LaPtSr2 in P4/nmm
functional: revTPSS
volume of the unit cell: 323.0 Å³
number of formula units Z: 2

Ag5Al9Cu in C2
functional: DFT (PBEsol)
volume of the unit cell (30 atoms): 474.4 Å³

HgNi4Np in F-43m
functional: DFT (r2SCAN)
volume of the unit cell: 343.0 Å³
number of atoms in the cell: 24

Co4Ir3Pt in P4mm
functional: DFT (PBEsol)
volume of the unit cell (8 atoms): 99.23 Å³

Cd5Te4Cl2 in R3m
functional: r2SCAN+rVV10
volume of the unit cell (hexagonal axes): 1104 Å³
number of formula units Z: 3

AsLaSeSr in R3m
functional: DFT (r2SCAN)
volume of the unit cell (hexagonal axes): 367.1 Å³
number of formula units Z: 3

Ge3PbSi2 in Pmn21
functional: DFT (r2SCAN)
volume of the unit cell: 291.2 Å³
number of atoms in the cell: 12

Al2As3Bi2In3 in R3m
functional: PET-OMat-S (machine-learned potential)
volume of the unit cell (hexagonal axes): 931.4 Å³
number of formula units Z: 3
volume per atom: 31.05 Å³

AgSc2 in C2/m
functional: DFT (PBEsol)
volume of the unit cell: 126.5 Å³
number of atoms in the cell: 6
volume per atom: 21.08 Å³

Ru4GeSi in P4/mmm
functional: DFT (r2SCAN)
volume of the unit cell: 90.32 Å³
number of formula units Z: 1

PbSr4Te5 in I4/m
functional: mBEEF
volume of the unit cell (20 atoms): 755.3 Å³
volume per atom: 37.77 Å³

MoO5P in P4/n
functional: r2SCAN+U+rVV10
volume of the unit cell: 158.9 Å³
number of atoms in the cell: 14
volume per atom: 11.35 Å³

tungsten in Pm-3n
functional: vdW-DF3-opt1
volume of the unit cell (8 atoms): 128.3 Å³
volume per atom: 16.04 Å³

high cristobalite (silica)
functional: PET-OMat-S (machine-learned potential)
volume of the unit cell: 414.9 Å³
number of atoms in the cell: 24
volume per atom: 17.29 Å³

rhenium triboride in R-3m
functional: rSCAN
volume of the unit cell (hexagonal axes): 217.8 Å³
number of atoms in the cell: 24

AlNb6Pb in Pmma
functional: DFT (r2SCAN)
volume of the unit cell: 622.4 Å³
number of formula units Z: 4

C2CaFe2 in I4/mmm
functional: r2SCAN-L
volume of the unit cell: 117.7 Å³
number of atoms in the cell: 10

Ga7AlO12 in R-3
functional: r2SCAN+rVV10
volume of the unit cell (hexagonal axes): 1133 Å³
number of formula units Z: 6
volume per atom: 9.440 Å³

B2MoTa in Amm2
functional: DFT (r2SCAN)
volume of the unit cell: 86.00 Å³
number of formula units Z: 2
volume per atom: 10.75 Å³

AlCuNi in Imma
functional: EAM (force field)
remark: doubtful: it relaxed to a cell whose proportions differ from the given one's by over 8%
volume of the unit cell: 164.1 Å³
number of atoms in the cell: 12

F7MnTlZr in Cmcm
functional: r2SCAN+U
volume of the unit cell (Z = 4): 607.6 Å³

Ca2ThS4 in Cmmm
functional: SevenNet-l3i5 (machine-learned potential)
volume of the unit cell (Z = 2): 388.7 Å³
volume per atom: 27.77 Å³

Cu4ScTi in P4/mmm
functional: PET-OMat-S (machine-learned potential)
volume of the unit cell (6 atoms): 85.67 Å³

MnFeSn in Pnma
functional: PET-OMat-S (machine-learned potential)
volume of the unit cell (12 atoms): 186.9 Å³

CrCuLa2O6 in P-1
functional: r2SCAN+U
volume of the unit cell: 119.3 Å³
number of formula units Z: 1

ordered Sr0.5Ca0.5O in P4/mmm
functional: PET-OMAD-S (machine-learned potential)
volume of the unit cell (4 atoms): 61.19 Å³
volume per atom: 15.30 Å³

Br2I2Na2Zn in P1
functional: PET-MAD-S 1.6 (machine-learned potential)
remark: doubtful: it relaxed to a cell whose proportions differ from the given one's by over 8%
volume of the unit cell: 256.5 Å³
number of formula units Z: 1

BrNOSm2 in P3m1
functional: DFT (r2SCAN)
volume of the unit cell (Z = 1): 100.2 Å³

NbS2 in R-3m
functional: rev-vdW-DF2
volume of the unit cell (hexagonal axes): 178.2 Å³
number of formula units Z: 3

Al2Cu2STe3 in C2
functional: DFT (LDA)
volume of the unit cell: 381.1 Å³
number of formula units Z: 2
volume per atom: 23.82 Å³

LiEu3SiO4Cl3 in Pmna
functional: DFT (r2SCAN)
volume of the unit cell (Z = 4): 887.5 Å³

GST124 in R-3m
functional: PET-OMAD-S (machine-learned potential)
volume of the unit cell (hexagonal axes, Z = 3): 604.3 Å³
volume per atom: 28.78 Å³